Calculated properties

monoclinic La2SiO5(010)/tetragonal CdZnTe2(100) [zincblende (110)] heterostructure
functional: r2SCAN+rVV10 with HSE06 band edges
E_v(film) - E_v(substrate): -3.06 eV
E_c(film) - E_c(substrate): 1.66 eV

C14H12Cl2N2 in P2_1/c
functional: r2SCAN+rVV10
Bader partial charge averaged over C sites: 0.06 e
Bader partial charge averaged over H sites: 0.06 e
Bader partial charge averaged over N sites: -0.51 e
Bader partial charge averaged over Cl sites: -0.23 e

TaVO5 in P2_1/c, O_i
functional: r2SCAN with HSE06 band edges
no. of unpaired e⁻ (charge +2): 0.00
no. of unpaired e⁻ (charge +1): 1
no. of unpaired e⁻ (charge 0): 0.00
no. of unpaired e⁻ (charge -2): 0.00

Nb3WB4 in Cm
functional: DFT-r2SCAN
DOS within ~0.2 eV of E_F: 0.270 states/eV per atom